Computed values

* Zr$_6$CoRh (space group I4/mmm): r2SCAN unscreened plasma energy of the conduction electrons 3.64 eV, unscreened plasma energy (minimum over polarisation directions) 3.16 eV, lowest volume plasmon energy E$_p$ 17.00 eV, −Re(ε)/Im(ε) at a wavelength of 633 nm 0.24, opaque-surface solar absorptance α$_{sol}$ 37 %, visible transmittance T$_{vis}$ at a film thickness of 10 nm 21 %
* SmCu2Si2 (space group I4/mmm): r2SCAN unscreened plasma energy of the conduction electrons 5.24 eV, unscreened plasma energy (minimum over polarisation directions) 5.18 eV, lowest volume plasmon energy E$_p$ 16.33 eV, −Re(ε)/Im(ε) at a wavelength of 633 nm 0.00, opaque-surface solar absorptance α$_{sol}$ 46 %, visible transmittance T$_{vis}$ at a film thickness of 10 nm 28 %